Simulation summary

Compound; Symmetry; Functional; Remark; Result
CsTc(PO4)2; R-3; r2SCAN; -; "cell volume V (hexagonal axes) 564.8 Å³; number of atoms in the cell 36"
cubic yttrium hydride oxide; F-43m, #216; r2SCAN; -; "cell volume V (Z = 4) 146.9 Å³; volume per atom 12.24 Å³"
ZrSSe; P-6m2, #187; optB88-vdW; -; volume of the conventional unit cell (Z = 2) 145.8 Å³
PdNi2Ge2; Pm; r2SCAN+rVV10; -; unit cell volume (Z = 2) 132.3 Å³
PdPt3B2; Pm, #6; MACE-MPA-0 (machine-learned potential); -; unit-cell volume (6 atoms) 80.07 Å³
Pb4Sn2SeSTe4; Cm; SG4; -; "volume of the unit cell 721.0 Å³; number of formula units Z 2"
In5NP2As2; R3m; HSE06; -; "unit cell volume (hexagonal axes) 737.9 Å³; number of atoms in the cell 30; volume per atom 24.60 Å³"
CuVO3; Im-3, #204; r2SCAN; -; volume of the unit cell (Z = 8) 376.0 Å³
SnGe4Si; P3m1, #156; r2SCAN+D3(BJ)-ATM; -; "unit-cell volume 144.0 Å³; number of atoms in the cell 6; volume per atom 23.99 Å³"
Mn3InC; Pm-3m, #221; PET-OMat-S (machine-learned potential); -; unit cell volume (Z = 1) 60.14 Å³
PdAlF6; C2/m, #12; vdW-DF-cx; -; "volume of the conventional unit cell 193.7 Å³; number of atoms in the cell 16"
tetragonal barium molybdate(VI); -; r2SCAN+U; -; "cell volume 402.5 Å³; number of formula units Z 4"
YCu2Al; P63/mmc, #194; r2SCAN; -; "volume of the conventional unit cell (Z = 2) 138.5 Å³; volume per atom 17.31 Å³"
NbMoC2; P-6m2, #187; MACE-MPA-0 (machine-learned potential); -; "volume of the unit cell (4 atoms) 43.92 Å³; volume per atom 10.98 Å³"
POCl3; Pnma, #62; r2SCAN+D4; -; volume of the unit cell (20 atoms) 483.2 Å³
Ga2S5; C2/c, #15; HSE06+D3; -; "unit cell volume 1745 Å³; number of formula units Z 12; volume per atom 20.77 Å³"
BeBr2; Ibam; RPBE; it relaxed far from the starting structure; volume of the unit cell (12 atoms) 509.6 Å³
Hg4CdS3Se2; R3m, #160; PBEsol; -; "unit cell volume (hexagonal axes, 30 atoms) 639.0 Å³; volume per atom 21.30 Å³"
RuIr4; I4/m, #87; PBEsol; -; "cell volume V 138.9 Å³; number of formula units Z 2"
Cs3CrSe3; P63/mcm, #193; PBE; -; "unit cell volume 576.1 Å³; number of formula units Z 2"
Y3O4At; P4/mmm, #123; r2SCAN; -; "cell volume 147.5 Å³; number of atoms in the cell 8"
TaW; Cmme, #67; PBEsol; -; "unit cell volume 132.9 Å³; number of formula units Z 4"
GaBr; C2/m; r2SCAN+rVV10; -; "unit cell volume 250.3 Å³; number of formula units Z 4; volume per atom 31.29 Å³"
AgNi3Fe2O4(BO3)2; P2/m, #10; r2SCAN+U; -; "unit cell volume 177.5 Å³; number of formula units Z 1"